We ran LDA on 3C-SiC (#216) (ε_[111] = +1.5%, uniaxial) and found that its E_strained − E_unstrained is 3.487 meV/atom and its uniaxial stress σ (positive in tension) is 8.074 GPa. When ordered AlP₀.₅Sb₀.₅ (#156) ((0001) plane strained biaxially by -4.5%, remaining dimensions unchanged) is calculated with PET-OMat-S (machine-learned potential), the E_strained − E_unstrained is 49.90 meV/atom and the mean in-plane stress σ∥ (positive = tensile) is -7.564 GPa. We ran GFN1-xTB (tight binding) on 3R graphite (C) (biaxially strained by -2% in the (0001) plane) and found that its E_strained − E_unstrained is 34.06 meV/atom and its mean in-plane stress σ∥ (positive = tensile) is -33.34 GPa. We ran PBEsol on antifluorite Na₂Se (biaxially strained by +1% in the (111) plane) and found that its E_strained − E_unstrained is 0.699 meV/atom and its mean in-plane stress σ∥ (positive = tensile) is 0.491 GPa. We ran PBEsol on LaAuGe (#186) (biaxially strained by +1.5% in the (0001) plane) and found that its E_strained − E_unstrained is 4.859 meV/atom and its mean in-plane stress σ∥ (positive = tensile) is 2.352 GPa. When TiSb₂ (#140) (biaxially strained by +1.5% in the (001) plane) is calculated with PET-OMat-S (machine-learned potential), the E_strained − E_unstrained is 4.454 meV/atom and the mean in-plane stress σ∥ (positive = tensile) is 2.103 GPa. When CdCl₂ (#166) (ε_[11-20] = +2.4%, uniaxial) is calculated with r2SCAN+D3(BJ), the E_strained − E_unstrained is 1.903 meV/atom and the uniaxial stress σ (positive in tension) is 1.063 GPa. We ran PBE+U on tetragonal PbTiO₃ (#99) ((001) plane strained biaxially by -2.4%, remaining dimensions unchanged) and found that its E_strained − E_unstrained is 17.50 meV/atom and its mean in-plane stress σ∥ (positive = tensile) is -9.822 GPa. When Zr₂Ag (#139) (biaxially strained by +1.5% in the (001) plane) is calculated with EAM (force field) (remark: doubtful: it relaxed to a cell whose proportions differ from the given one's by over 8%), the E_strained − E_unstrained is 0.443 meV/atom and the mean in-plane stress σ∥ (positive = tensile) is 0.212 GPa. When rock-salt PbSe (#225) (ε_[001] = -3%, uniaxial) is calculated with GFN1-xTB (tight binding), the E_strained − E_unstrained is 23.13 meV/atom and the uniaxial stress σ (positive in tension) is -10.01 GPa. When GaAl2N3 (I4/mmm) (-1.5% biaxial strain in the (100) plane) is calculated with PBE, the E_strained − E_unstrained is 8.076 meV/atom and the mean in-plane stress σ∥ (positive = tensile) is -9.688 GPa. When baddeleyite TiO₂ (+1.5% [001]/[010] shear strain) is calculated with r2SCAN, the E_strained − E_unstrained is 0.498 meV/atom and the tangential stress is 1.087 GPa. We ran PBEsol on tetragonal LiInO₂ (biaxially strained by +2% in the (001) plane) and found that its E_strained − E_unstrained is 5.515 meV/atom and its mean in-plane stress σ∥ (positive = tensile) is 4.098 GPa. When NaInSe₂ (#166) ((0001) plane strained biaxially by +3.6%, remaining dimensions unchanged) is calculated with PET-MAD-S 1.6+D3(BJ) (machine-learned potential), the E_strained − E_unstrained is 22.54 meV/atom and the mean in-plane stress σ∥ (positive = tensile) is 3.952 GPa. We ran SCAN on cubic InP (#216) (ε_[111] = -0.5%, uniaxial) and found that its E_strained − E_unstrained is 0.382 meV/atom and its uniaxial stress σ (positive in tension) is -0.639 GPa. We ran PBE on wurtzite GaN (#186) ((0001) plane strained biaxially by +1.5%, remaining dimensions unchanged) and found that its E_strained − E_unstrained is 6.903 meV/atom and its mean in-plane stress σ∥ (positive = tensile) is 6.362 GPa. We ran r2SCAN on GaBAsSb (#160) (biaxially strained by +2.4% in the (0001) plane) and found that its E_strained − E_unstrained is 14.30 meV/atom and its mean in-plane stress σ∥ (positive = tensile) is 4.433 GPa. When CdZnSe2 (R3m) (+1% biaxial strain in the (0001) plane) is calculated with PET-OMAD-S+D3(BJ) (machine-learned potential), the E_strained − E_unstrained is 1.539 meV/atom and the mean in-plane stress σ∥ (positive = tensile) is 0.999 GPa. We ran MACE-MPA-0 (machine-learned potential) on AlB2N2P (P3m1) (-2% biaxial strain in the (0001) plane) and found that its E_strained − E_unstrained is 9.758 meV/atom and its mean in-plane stress σ∥ (positive = tensile) is -8.300 GPa. When Au₂S (#224) (biaxially strained by -1% in the (001) plane) is calculated with r2SCAN, the E_strained − E_unstrained is 0.291 meV/atom and the mean in-plane stress σ∥ (positive = tensile) is -0.181 GPa. We ran PBE on BaCO3 (R3m) (+3% uniaxial strain along [0001]) and found that its E_strained − E_unstrained is 1.114 meV/atom and its uniaxial stress σ (positive in tension) is 0.778 GPa. When an atomically thin sheet of Mo₃S₅Te (biaxial strain ε∥ = +1%) is calculated with Stillinger-Weber (force field), the E_strained − E_unstrained is 2.221 meV/atom and the avg. in-plane σ2D (tension > 0) is 1.165 N/m. We ran r2SCAN on fluorite-type AuIn₂ (biaxially strained by +1% in the (111) plane) (remark: doubtful) and found that its E_strained − E_unstrained is 0.821 meV/atom. We ran PET-OMat-S (machine-learned potential) on ZrTi₃Si₃Ge (#6) (biaxially strained by +3.6% in the (001) plane) and found that its E_strained − E_unstrained is 30.55 meV/atom and its mean in-plane stress σ∥ (positive = tensile) is 8.104 GPa.